DFT results

DFT (r2SCAN) gives Sc3CBr3 (space group P21/m, monoclinic) a unit-cell volume (14 atoms) of 297.2 Å³.
DFT (r2SCAN) predicts that V2SnC MAX phase (space group P63/mmc) has a unit-cell volume (8 atoms) of 108.2 Å³.
DFT (r2SCAN) predicts that RuOs3Si4 (space group R3) has a unit-cell volume (hexagonal axes) of 320.2 Å³, a number of formula units Z of 3 and a volume per atom of 13.34 Å³.
PET-OMAD-S (machine-learned potential) predicts that CuAg3 (space group Pm-3m, cubic) has a unit-cell volume (Z = 1) of 61.43 Å³.
revPBE+D3 predicts that LiSrBO3 (space group P21/c, monoclinic) has a unit-cell volume (24 atoms) of 280.1 Å³.
DFT (PBEsol) gives osmium (space group P63/mmc, hexagonal) a unit-cell volume (2 atoms) of 27.91 Å³.
N12 predicts that B3PAsSb (space group P3m1, trigonal) has a unit-cell volume (6 atoms) of 84.47 Å³.
DFT (r2SCAN) predicts that Al2SnSi2 (space group P3, trigonal) has a unit-cell volume (Z = 16) of 1707 Å³.
DFT (r2SCAN) gives Ti3InO (space group Pm-3m, cubic) a unit-cell volume of 74.15 Å³ and a number of formula units Z of 1.
DFT (PBEsol) predicts that Y4Zr4PbSb3 (space group I4mm, tetragonal) has a unit-cell volume of 598.4 Å³, a number of formula units Z of 2 and a volume per atom of 24.93 Å³.
DFT (PBEsol) predicts that LaAu2CuGa2 (space group P-3m1, trigonal) has a unit-cell volume of 115.3 Å³ and a number of atoms in the cell of 6.
hybrid DFT (HSE06) gives LiAgSn2Te2F2 (space group P-4m2, tetragonal) a unit-cell volume of 172.9 Å³ and a number of formula units Z of 1.
DFT (r2SCAN) predicts that LaScMgZn (space group P4mm, tetragonal) has a unit-cell volume (4 atoms) of 98.72 Å³.
OFR2 gives YScCS (space group P63mc, hexagonal) a unit-cell volume (Z = 2) of 135.4 Å³.
DFT (r2SCAN) gives MgHgTe2 (space group I-42d, tetragonal) a unit-cell volume of 557.9 Å³ and a number of atoms in the cell of 16.
MEAM (force field) gives CoFe (space group P-1, triclinic) a unit-cell volume of 22.83 Å³ and a number of atoms in the cell of 2.